Task: estimate the r2SCAN+U result for Cs2InV2F7 (space group No. 139).
Answer: magnetic moment per formula unit 0.00 μB

Task: estimate the r2SCAN+U result for NaFeAs2O7 (space group No. 5).
Answer: magnetic moment per formula unit 0.00 μB

Task: estimate the AM05 result for MgNiO2 (space group No. 141) (remark: not the ground state).
Answer: magnetic moment per formula unit 1.15 μB

Task: estimate the optB88-vdW result for NiCr2O4 (space group No. 227).
Answer: magnetic moment per formula unit 4.00 μB